optPBE-vdW run on In6NP4As [P3m1] finished: cell volume V = 305.6 Å³, number of atoms in the cell = 12
SOGGA run on hexagonal Mg₃RuPd₂In₃ [#189] finished: cell volume V = 161.9 Å³, number of atoms in the cell = 9
r²SCAN+D4 run on rhombohedral BaCdS₂O₈ [#148] finished: cell volume V (hexagonal axes) = 480.9 Å³, number of atoms in the cell = 36
r2SCAN run on orthorhombic Hf₃TaPd₂Sb₆ [#42] finished: cell volume V = 1040 Å³, number of atoms in the cell = 48, volume per atom = 21.68 Å³
optPBE-vdW run on orthorhombic RuZn₂Pd [#65] finished: cell volume V = 114.0 Å³, number of atoms in the cell = 8
HSE06+D3(BJ) run on orthorhombic LaAt₃ [#63] finished: cell volume V = 628.0 Å³, number of atoms in the cell = 16
r2SCAN run on rhombohedral K₇Nb₆SbO₂₁ [#166] finished: cell volume V (hexagonal axes, Z = 3) = 1336 Å³, volume per atom = 12.72 Å³
r2SCAN run on orthorhombic ScNiRhCu [#47] finished: cell volume V (4 atoms) = 54.20 Å³
r2SCAN run on orthorhombic CdSnP₁₄ [#62] finished: cell volume V = 1443 Å³, number of atoms in the cell = 64
PBEsol run on hexagonal ScZn₃C₂ [#191] finished: cell volume V = 71.45 Å³, number of formula units Z = 1, volume per atom = 11.91 Å³
HSEsol run on cubic lanthanum hexaboride [#221] finished: cell volume V (7 atoms) = 70.14 Å³
r2SCAN run on MgOs2O6 [C2/m] finished: cell volume V = 191.0 Å³, number of formula units Z = 2